Calculated properties

Q: What does r²SCAN give for PbB4O7 [Pmn2_1]?
A: The modulus of rigidity (G) is 128 GPa, the elastic modulus (E) is 303 GPa, the transverse contraction ratio is 0.18, the mass density is 5.85 g/cm^3, the K is 159 GPa and the universal anisotropy is 0.05.
When PbB4O7 (Pmn21) is measured, the density is 5.85 g/cm³.

Q: What does r²SCAN give for Ta3W4Mo2 [P-3m1]?
A: The modulus of rigidity (G) is 106 GPa, the elastic modulus (E) is 282 GPa, the transverse contraction ratio is 0.33, the mass density is 16.5 g/cm^3, the K is 270 GPa and the universal anisotropy is 0.19.